Computed values

MnCoAl4 in F222, orthorhombic / r2SCAN / maximum atomic magnetic moment μ_max: 0.84 μB / saturation magnetization: 0.00 T
YPt2 in Fd-3m, cubic, compare: structure / LDA / calculated Eg (LDA): 0.00 eV; vs measured: band gap = 0 eV (C15, a metal, no gap)
rock-salt palladium hydride / r2SCAN / theoretical density: 10.34 g cm⁻³ / cohesive energy of the solid: 3.28 eV per atom / density of states at the Fermi energy: 0.22 per eV per atom; vs measured: cohesive energy = 3.29 eV per atom
W3Mo2 in I4/mmm, tetragonal / PBEsol / intrinsic resistivity at 300 K: 5.8 μΩ·cm
GdIr2P in P6_222, hexagonal / r2SCAN / theoretical density: 13.20 g cm⁻³ / ΔE vs. competing phases: 33 meV atom⁻¹ / cohesive energy of the solid: 6.45 eV per atom / density of states at the Fermi energy: 0.27 per eV per atom
Hg2AuTe2F in P-1, triclinic / r2SCAN+D4 / volume: 25.9 Å³ per atom
RbNaZn2Sb2 in P-3m1 / r2SCAN / theoretical density: 4.52 g cm⁻³ / ΔE vs. competing phases: -3 meV atom⁻¹ / cohesive energy of the solid: 2.10 eV per atom
Hg2SbF7 in P2/m / HSE06 / calculated minimum vertical gap between the valence and conduction bands: 3.03 eV